First-principles data

Formula  Symmetry  Case  Method  Electronic heat capacity coefficient γ [mJ/(mol K²)]
Fe2Co2Al7  C2/m  (010) surface, 11.1 Å film  PBEsol+DMFT  52.55